Crystal  Symmetry  Method  Remark  Transverse speed of sound in a polycrystal [km/s]  Elastic Debye temperature [K]
MgCd2Zn2Se5 (magnesium cadmium zinc selenide)  Imm2  PBEsol  -  1.943  221.3
Pd3PtAs8 (palladium platinum arsenide)  R-3  PET-OMAD-S (machine-learned potential)  -  2.667  338.3
Cs2KRbO4Cl2  Cm  MACE-MPA-0 (machine-learned potential)  -  1.465  156.9
PbCdF4  P4/mmm  PBEsol  doubtful: two programs disagree under PBEsol  1.837  250.6
Ca2Co3Au intermetallic  R-3m  HSE06  -  1.966  247.9
Gd2Cu2GeSn  P-6m2  PBEsol  -  2.438  295.4